First-principles data

Calculations on B replacing N in wurtzite AlN in P6_3mc (defect formation energy minimized over growth conditions) with r²SCAN with HSE06 band edges yield a charge-state +4 formation energy (E_F at the VB maximum) of -1.86 eV, a charge-state +3 formation energy (E_F at the VB maximum) of -0.67 eV, a charge-state +1 formation energy (E_F at the VB maximum) of 2.13 eV, a charge-state 0 formation energy (E_F at the VB maximum) of 4.26 eV, a charge-state -1 formation energy (E_F at the VB maximum) of 7.27 eV and a charge-state -2 formation energy (E_F at the VB maximum) of 11.11 eV.
Calculations on vanadium replacing Al in monoclinic Ca3Al2As4 in C2/c (defect formation energy minimized over growth conditions) with r²SCAN with HSE06 band edges yield a charge-state -4 formation energy (E_F at the VB maximum) of 7.48 eV.
With r²SCAN with HSE06 band edges, we obtain for F replacing O in monazite-type SrSeO4 (4e site (0.33, 0.61, 0.02), in equilibrium with the decomposition products of the host) a charge-state +1 formation energy (E_F at the VB maximum) of -1.24 eV, a charge-state 0 formation energy (E_F at the VB maximum) of 1.07 eV and a charge-state -1 formation energy (E_F at the VB maximum) of 4.42 eV.
Calculations on a vacant Sr site in monoclinic Sr2TaN3 in C2/c (Wyckoff site 8f, x = 0.24, y = 0.2, z = 0.86, optimal growth conditions for forming this defect) with r²SCAN with HSE06 band edges (remark: further charges may be stable) yield a charge-state 0 formation energy (E_F at the VB maximum) of 3.73 eV and a charge-state -2 formation energy (E_F at the VB maximum) of 5.80 eV.
With r²SCAN with HSE06 band edges, we obtain for a Cr self-interstitial in monoclinic RbBiCr4O14 in P2_1/c (μ_i fixed by the host's decomposition phases) (remark: further charges may be stable) a charge-state 0 formation energy (E_F at the VB maximum) of 4.03 eV.
With r²SCAN with HSE06 band edges, we obtain for a vacant O site in orthorhombic Bi2MgO5 in Pbca (equilibrated with the material's decomposition phases, lattice site 8c (0.03, 0.68, 0.69)) (remark: further charges may be stable) a charge-state +2 formation energy (E_F at the VB maximum) of -0.58 eV, a charge-state +1 formation energy (E_F at the VB maximum) of 0.34 eV and a charge-state 0 formation energy (E_F at the VB maximum) of 1.36 eV.
With r²SCAN+rVV10 with HSE06 band edges, we obtain for Sb on Ge's site in Tl2GeSe3 in P-1 (in the growth that favours it most) a charge-state +1 formation energy (E_F at the VB maximum) of 0.26 eV, a charge-state 0 formation energy (E_F at the VB maximum) of 1.07 eV and a charge-state -1 formation energy (E_F at the VB maximum) of 1.40 eV.
Calculations on Ge vacancy in Ag2CdGeTe3Se in Cm (in the growth that favours it most) with r²SCAN+rVV10 with HSE06 band edges yield a charge-state +2 formation energy (E_F at the VB maximum) of 1.74 eV, a charge-state +1 formation energy (E_F at the VB maximum) of 2.04 eV, a charge-state -1 formation energy (E_F at the VB maximum) of 2.50 eV, a charge-state -2 formation energy (E_F at the VB maximum) of 3.20 eV and a charge-state -3 formation energy (E_F at the VB maximum) of 4.27 eV.
Calculations on F replacing O in orthorhombic CrO3 in Ama2 (4b site (0.25, 0.28, 0.13), in equilibrium with the compound's decomposition products) with r²SCAN+rVV10 with HSE06 band edges yield a charge-state +1 formation energy (E_F at the VB maximum) of -1.08 eV and a charge-state 0 formation energy (E_F at the VB maximum) of 0.61 eV.
With r²SCAN with HSE06 band edges, we obtain for C replacing Sb in half-Heusler HfCoSb (defect formation energy minimized over growth conditions) a charge-state +1 formation energy (E_F at the VB maximum) of 5.50 eV, a charge-state 0 formation energy (E_F at the VB maximum) of 5.68 eV and a charge-state -1 formation energy (E_F at the VB maximum) of 6.08 eV.
With r²SCAN with HSE06 band edges, we obtain for Zn replacing Mg in antifluorite Mg2Ge (defect formation energy minimized over growth conditions) a charge-state 0 formation energy (E_F at the VB maximum) of 0.21 eV.
With r²SCAN with HSE06 band edges, we obtain for F replacing S in tetragonal Ag2InGaS4 in I-4 (defect formation energy minimized over growth conditions) a charge-state +1 formation energy (E_F at the VB maximum) of 0.04 eV and a charge-state -1 formation energy (E_F at the VB maximum) of 2.96 eV.
With r²SCAN with HSE06 band edges, we obtain for a vacant O site in monoclinic La2Ti2SiO9 in C2/m (Wyckoff site 8j, x = 0.16, y = 0.26, z = 0.48, optimal growth conditions for forming the defect) (remark: further charges may be stable) a charge-state +2 formation energy (E_F at the VB maximum) of -6.58 eV.
With r²SCAN with HSE06 band edges, we obtain for F replacing O in triclinic Ba2P2TeO9 in P-1 (2i site at (0.04, 0.71, 0.35), under the growth conditions most favorable for the defect) (remark: further charges may be stable) a charge-state +1 formation energy (E_F at the VB maximum) of -1.85 eV.
With r²SCAN with HSE06 band edges, we obtain for N replacing O in rhombohedral Sr6YAl(BO3)6 in R-3 (Wyckoff site 18f, x = 0.03, y = 0.87, z = 0.15, optimal growth conditions for forming this defect) a charge-state +1 formation energy (E_F at the VB maximum) of 1.54 eV, a charge-state 0 formation energy (E_F at the VB maximum) of 2.42 eV and a charge-state -1 formation energy (E_F at the VB maximum) of 5.32 eV.
Calculations on a vacant N site in monoclinic ScAl3N4 in Cm (2a site at x = 0.3, y = 0, z = 0.29, growth conditions giving the lowest defect formation energy) with r²SCAN with HSE06 band edges (remark: further charges may be stable) yield a charge-state +3 formation energy (E_F at the VB maximum) of -4.47 eV, a charge-state +2 formation energy (E_F at the VB maximum) of -2.99 eV, a charge-state +1 formation energy (E_F at the VB maximum) of -1.06 eV, a charge-state 0 formation energy (E_F at the VB maximum) of 2.87 eV, a charge-state -1 formation energy (E_F at the VB maximum) of 7.25 eV and a charge-state -2 formation energy (E_F at the VB maximum) of 12.22 eV.
Calculations on a vacant Ag site in rhombohedral Ag2Cd3P10 in R3m (3a site at x = 0, y = 0, z = 0, growth conditions giving the lowest defect formation energy) with r²SCAN with HSE06 band edges (remark: further charges may be stable) yield a charge-state +1 formation energy (E_F at the VB maximum) of 1.14 eV and a charge-state -1 formation energy (E_F at the VB maximum) of 1.86 eV.
Calculations on interstitial Y in Y2S3 in Pnma (in the growth that favours it most) with r²SCAN with HSE06 band edges (remark: further charges may be stable) yield a charge-state +3 formation energy (E_F at the VB maximum) of -0.73 eV, a charge-state +2 formation energy (E_F at the VB maximum) of 0.52 eV, a charge-state +1 formation energy (E_F at the VB maximum) of 1.89 eV and a charge-state 0 formation energy (E_F at the VB maximum) of 3.32 eV.
With r²SCAN+rVV10 with HSE06 band edges, we obtain for a vacant Hg site in orthorhombic Hg2BeTe3 in Cmc2_1 (defect formation energy minimized over growth conditions) a charge-state 0 formation energy (E_F at the VB maximum) of 1.50 eV, a charge-state -1 formation energy (E_F at the VB maximum) of 1.52 eV and a charge-state -2 formation energy (E_F at the VB maximum) of 1.60 eV.
Calculations on Be on B's site in Lu3B5O12 in Pmna (site 8i at 0.2 0.47 0.85, in the growth that favours it most) with r²SCAN with HSE06 band edges (remark: further charges may be stable) yield a charge-state 0 formation energy (E_F at the VB maximum) of 1.51 eV and a charge-state -1 formation energy (E_F at the VB maximum) of 2.87 eV.
With r²SCAN+rVV10 with HSE06 band edges, we obtain for V on Mg's site in MgZnSe2 in Pmc21 (in the growth that favours it most) a charge-state +3 formation energy (E_F at the VB maximum) of -0.13 eV, a charge-state +2 formation energy (E_F at the VB maximum) of -0.47 eV, a charge-state +1 formation energy (E_F at the VB maximum) of -0.50 eV, a charge-state 0 formation energy (E_F at the VB maximum) of 1.21 eV and a charge-state -1 formation energy (E_F at the VB maximum) of 4.50 eV.
With r²SCAN+rVV10 with HSE06 band edges, we obtain for antisite Zn on the Cd sublattice in monoclinic Cd2ZnTe3 in Cc (4a site at x = 0.0, y = 0.25, z = 0.5, growth conditions giving the lowest defect formation energy) a charge-state 0 formation energy (E_F at the VB maximum) of 0.06 eV.
Calculations on a vacant S site in orthorhombic HgCdS2 in Pmn2_1 (2a site at x = 0, y = 0.08, z = 0.62, growth conditions giving the lowest defect formation energy) with r²SCAN+rVV10 with HSE06 band edges (remark: further charges may be stable) yield a charge-state +2 formation energy (E_F at the VB maximum) of -0.25 eV and a charge-state 0 formation energy (E_F at the VB maximum) of 1.03 eV.
Calculations on Sm replacing K in cubic K3Sb in Fm-3m (growth environment most conducive to this defect, lattice site 8c (0.25, 0.25, 0.25)) with r²SCAN+rVV10 with HSE06 band edges (remark: further charges may be stable) yield a charge-state +2 formation energy (E_F at the VB maximum) of -1.56 eV, a charge-state +1 formation energy (E_F at the VB maximum) of -0.14 eV and a charge-state 0 formation energy (E_F at the VB maximum) of 1.31 eV.
With r²SCAN with HSE06 band edges, we obtain for a vacant O site in B-Nb2O5 (Wyckoff site 8f, x = 0.11, y = 0.45, z = 0.97, optimal growth conditions for forming this defect) (remark: further charges may be stable) a charge-state +2 formation energy (E_F at the VB maximum) of -5.14 eV and a charge-state +1 formation energy (E_F at the VB maximum) of -1.70 eV.
With r²SCAN with HSE06 band edges, we obtain for Si vacancy in ZrSi2O6 in C2/c (in the growth that favours it most) (remark: further charges may be stable) a charge-state +4 formation energy (E_F at the VB maximum) of 2.97 eV, a charge-state +3 formation energy (E_F at the VB maximum) of 2.36 eV, a charge-state +2 formation energy (E_F at the VB maximum) of 3.01 eV, a charge-state +1 formation energy (E_F at the VB maximum) of 4.53 eV, a charge-state 0 formation energy (E_F at the VB maximum) of 7.03 eV and a charge-state -1 formation energy (E_F at the VB maximum) of 9.85 eV.
With r²SCAN+rVV10 with HSE06 band edges, we obtain for As on Te's site in InTe in R-3m (in the growth that favours it most) a charge-state 0 formation energy (E_F at the VB maximum) of 0.87 eV and a charge-state -1 formation energy (E_F at the VB maximum) of 0.89 eV.
With r²SCAN with HSE06 band edges, we obtain for antisite Hf on the In sublattice in orthorhombic CuInHfS4 in Imma (defect formation energy minimized over growth conditions) (remark: further charges may be stable) a charge-state +1 formation energy (E_F at the VB maximum) of -1.28 eV and a charge-state 0 formation energy (E_F at the VB maximum) of 0.01 eV.
With r²SCAN+rVV10 with HSE06 band edges, we obtain for antisite Ge on the Si sublattice in monoclinic Ge2SiS4 in P2_1/c (defect formation energy minimized over growth conditions) a charge-state +2 formation energy (E_F at the VB maximum) of 0.43 eV, a charge-state +1 formation energy (E_F at the VB maximum) of 0.00 eV, a charge-state 0 formation energy (E_F at the VB maximum) of 0.17 eV, a charge-state -1 formation energy (E_F at the VB maximum) of 2.65 eV and a charge-state -2 formation energy (E_F at the VB maximum) of 4.28 eV.
Calculations on an In self-interstitial in monoclinic RbIn5S8 in C2/m (defect formation energy minimized over growth conditions) with r²SCAN with HSE06 band edges (remark: further charges may be stable) yield a charge-state +3 formation energy (E_F at the VB maximum) of -3.38 eV, a charge-state +2 formation energy (E_F at the VB maximum) of -1.71 eV and a charge-state +1 formation energy (E_F at the VB maximum) of -0.04 eV.
Calculations on a N self-interstitial in monoclinic Sr5Ti2N6 in C2/c (defect formation energy minimized over growth conditions) with r²SCAN with HSE06 band edges yield a charge-state +1 formation energy (E_F at the VB maximum) of 0.65 eV, a charge-state 0 formation energy (E_F at the VB maximum) of 1.32 eV, a charge-state -1 formation energy (E_F at the VB maximum) of 2.94 eV, a charge-state -2 formation energy (E_F at the VB maximum) of 5.99 eV and a charge-state -3 formation energy (E_F at the VB maximum) of 7.38 eV.
Calculations on Cl replacing O in rhombohedral InGaO3 in R-3 (defect formation energy minimized over growth conditions) with r²SCAN with HSE06 band edges (remark: further charges may be stable) yield a charge-state 0 formation energy (E_F at the VB maximum) of 2.60 eV.